{"formula": "Au2CaF8", "sg": "Pnnm", "xc": "r2SCAN meta-GGA", "E_hull [meV/atom]": 28, "atomization energy per atom [eV/atom]": 3.50, "ρ [g/cm3]": 5.66, "energy of formation including the spin-orbit interaction [eV/atom]": -2.067}